the bands' velocities (r2SCAN, with PBEsol's spin-orbit correction) predicts that TaWPS (Pmm2) (spin-orbit: if heavy) has a plasma frequency ω<sub>p</sub> (r²SCAN, with any spin-orbit correction) of 5.11 eV.

r2SCAN+rVV10 predicts that Sb<sub>2</sub>Se<sub>2</sub>S (R-3m) has an energy separation ΔE to the next valence band of 1.72 eV.

SevenNet-0 (machine-learned potential) gives Hg2Cd5S7 (I-4m2) a Voigt–Reuss–Hill shear modulus of 10.53 GPa, a Young's modulus (Voigt–Reuss–Hill average) of 29.51 GPa, a c<sub>11</sub> of 68.15 GPa, a c<sub>12</sub> of 32.86 GPa, a c<sub>13</sub> of 46.20 GPa and a c<sub>33</sub> of 58.52 GPa.

r2SCAN+rVV10 shifted to the HSE06 gap predicts that Ba8P5At (I-4) has a calculated onset–gap separation (E<sub>onset</sub> − E<sub>gap</sub>) of 0.07 eV, a direct absorption onset at α = 10 μm⁻¹ of 2.28 eV, a direct-transition absorption coefficient α(589 nm) of 4.9 per μm and an ideal solar cell efficiency η (thickness L = 0.5 μm, direct absorption) of 25.4 %.